- Co4Al3Fe in P4/mmm: MACE-MPA-0 (machine-learned potential) unit-cell volume 93.26 Å³, number of atoms in the cell 8